When AlBV (Cmcm, No. 63) is calculated with rev-vdW-DF2, the unit cell volume (Z = 4) is 131.0 Å³.
We ran PBE+D3(BJ) on PtSSe5Sn2 (Cm, No. 8) and found that its unit cell volume (18 atoms) is 427.9 Å³ and its volume per atom is 23.77 Å³.
We ran DFT (r2SCAN) on BaIn3Mn (Pm-3m, No. 221) and found that its unit cell volume is 139.4 Å³ and its number of atoms in the cell is 5.
We ran DFT (r2SCAN) on Pt5Ta3 (Cmmm, No. 65) and found that its unit cell volume (16 atoms) is 255.9 Å³.
When Cr5Se8 (C2/m) is calculated with DFT (r2SCAN), the unit cell volume (Z = 2) is 532.5 Å³.
We ran r2SCAN+rVV10 on BaCuSeTe2Y (Cmcm, No. 63) and found that its unit cell volume is 688.3 Å³ and its number of atoms in the cell is 24.
We ran DFT (PBE) on C2CrDy2 (P4_2/mnm, No. 136) and found that its unit cell volume is 301.2 Å³ and its number of formula units Z is 4.
We ran DFT (PBEsol) on AlGaZn4 (P6_3/mmc, No. 194) and found that its unit cell volume is 181.8 Å³, its number of formula units Z is 2 and its volume per atom is 15.15 Å³.
We ran DFT (PBEsol) on B1 silver(I) chloride and found that its unit cell volume (Z = 4) is 161.4 Å³.
We ran WC on lithium selenogallate (LiGaSe2) (I-42d, No. 122) and found that its unit cell volume (16 atoms) is 373.1 Å³ and its volume per atom is 23.32 Å³.
When Cl6InLu (C2/c, No. 15) is calculated with r2SCAN+D3(BJ), the unit cell volume (32 atoms) is 877.6 Å³.
We ran r2SCAN+rVV10 on Hf3Ni2Si3 (Cmcm) and found that its unit cell volume (32 atoms) is 478.3 Å³.
When Ba3ClInS4 (I4/mcm, No. 140) is calculated with MS2, the unit cell volume is 1014 Å³ and the number of formula units Z is 4.
We ran DFT (PBE) on lithium nitride hydride (Li4NH) (I4_1/a, No. 88) and found that its unit cell volume (24 atoms) is 232.3 Å³.
We ran MACE-MPA-0 (machine-learned potential) on Cu6HfNi4Zr (Immm, No. 71) and found that its unit cell volume is 321.4 Å³, its number of atoms in the cell is 24 and its volume per atom is 13.39 Å³.
When Ca3P2Zn4 (P-62m, No. 189) is calculated with DFT (r2SCAN), the unit cell volume (9 atoms) is 173.2 Å³.